First-principles data

| compound | space group | system | functional | remark | net moment [μB/atom] |
|---|---|---|---|---|---|
| Nb2Cr4Ge3C3 | C2/c | - | DFT-r2SCAN | - | 0.00 |
| ScFeGe2 | Pbam | - | DFT-r2SCAN | - | 0.00 |
| SrFeCr2O8 | P-3m1 | -2% uniaxial strain along [11-20] | mTASK | - | 0.33 |
| monoclinic Tb4Y6Te15 | C2/m, #12 | - | r2SCAN+D4 | 4f moments left out | 0.00 |